First-principles data

formula	symmetry	functional	volume of the conventional unit cell [Å³]	number of atoms in the cell
Pb2ZnSeS2	C2/c	MACE-MPA-0 (machine-learned potential)	611.1	24